monoclinic copper(II) hydroxyfluoride (P21) by r2SCAN => volume of the conventional unit cell 73.04 Å³, number of formula units Z 2, volume per atom 9.130 Å³
monoclinic BaNiO6Re (C2) by r2SCAN+U => volume of the conventional unit cell (18 atoms) 260.3 Å³, volume per atom 14.46 Å³
Y6C2NTe3 (C2/m) by r2SCAN => volume of the conventional unit cell 526.0 Å³, number of formula units Z 2
rhombohedral Co4FeNi3 (R-3m) by r2SCAN => volume of the conventional unit cell (hexagonal axes, Z = 3) 258.5 Å³
trigonal Al2Si2U (P-3m1) by r2SCAN => volume of the conventional unit cell (Z = 1) 100.7 Å³
BiGaO3 (P21/c) by PBEsol => volume of the conventional unit cell 284.0 Å³, number of formula units Z 4
orthorhombic Ag2CrCs2S4 (Fddd) by r2SCAN+rVV10 => volume of the conventional unit cell 2024 Å³, number of formula units Z 8
GaAl4As3Sb2 (R3m) by PBEsol => volume of the conventional unit cell (hexagonal axes) 761.3 Å³, number of formula units Z 3
triclinic CoO6PtSr2 (P-1) by r2SCAN+U => volume of the conventional unit cell 121.3 Å³, number of formula units Z 1, volume per atom 12.13 Å³
orthorhombic CGeTa3 (Cmcm) by r2SCAN => volume of the conventional unit cell 290.6 Å³, number of atoms in the cell 20, volume per atom 14.53 Å³
tetragonal CNNbTa (P4/mmm) by PET-OMat-S (machine-learned potential) => volume of the conventional unit cell (Z = 1) 44.53 Å³, volume per atom 11.13 Å³
trigonal S2Se4SnZr2 (P3m1) by r2SCAN+rVV10 => volume of the conventional unit cell (Z = 1) 223.5 Å³, volume per atom 24.84 Å³
rhombohedral Cl6NaTl2Y (R-3) by PET-OMat-S (machine-learned potential) => volume of the conventional unit cell (hexagonal axes, 30 atoms) 924.7 Å³, volume per atom 30.82 Å³
AlIn3NP2As (Pm) by r2SCAN => volume of the conventional unit cell (8 atoms) 173.7 Å³
tetragonal AuInTe2 (P42/mbc) by r2SCAN+rVV10 => volume of the conventional unit cell (16 atoms) 484.8 Å³
PbBi2Te2S2 (R-3m) by HSE06+D3 => volume of the conventional unit cell (hexagonal axes) 596.4 Å³, number of formula units Z 3
tetragonal BiTeTh (P4/nmm) by r2SCAN+rVV10 => volume of the conventional unit cell 186.5 Å³, number of formula units Z 2, volume per atom 31.08 Å³
tetragonal GaLa2Rh (P4/mmm) by WC => volume of the conventional unit cell 95.70 Å³, number of atoms in the cell 4
monoclinic ordered K1.5Na0.5AgSb (Pm) by r2SCAN+rVV10 => volume of the conventional unit cell (8 atoms) 252.3 Å³
rock-salt burnt lime (Fm-3m) by HSEsol => volume of the conventional unit cell (Z = 4) 107.4 Å³, volume per atom 13.42 Å³
monoclinic zirconium tritelluride (P21/m) by r2SCAN+rVV10 => volume of the conventional unit cell 236.1 Å³, number of formula units Z 2, volume per atom 29.51 Å³
tetragonal Cu2PbS4Zn (P-42m) by PET-OMAD-S (machine-learned potential) => volume of the conventional unit cell 161.3 Å³, number of atoms in the cell 8
monoclinic AlBa2N3Ni (P21/c) by r2SCAN => volume of the conventional unit cell (56 atoms) 1028 Å³
monoclinic Cs5O6Re (C2/m) by rev-vdW-DF2 => volume of the conventional unit cell 518.4 Å³, number of formula units Z 2, volume per atom 21.60 Å³
cubic O4PbSr3 (Pm-3m) by SevenNet-0 (machine-learned potential) => volume of the conventional unit cell (Z = 1) 142.8 Å³
SiSb4Se7 (P-3m1) by vdW-DF2 => volume of the conventional unit cell 366.3 Å³, number of atoms in the cell 12, volume per atom 30.53 Å³
hexagonal AgRbS4Y2 (P-6m2) by PBEsol+SOC => volume of the conventional unit cell 188.1 Å³, number of formula units Z 1, volume per atom 23.51 Å³
rhombohedral sodium yttrium sulfide (R-3m) by r2SCAN+rVV10 => volume of the conventional unit cell (hexagonal axes) 267.8 Å³, number of formula units Z 3
tetragonal CuNi2Ru2 (I4/mmm) by PET-OMat-S (machine-learned potential) => volume of the conventional unit cell 122.6 Å³, number of atoms in the cell 10
SrNiSiGe2 (Fmm2) by HSE06 => volume of the conventional unit cell (Z = 4) 364.6 Å³
rhombohedral ISn (R-3m) by r2SCAN+rVV10 => volume of the conventional unit cell (hexagonal axes, 24 atoms) 1073 Å³
ScMg5Ga6 (Immm) by r2SCAN => volume of the conventional unit cell 440.2 Å³, number of formula units Z 2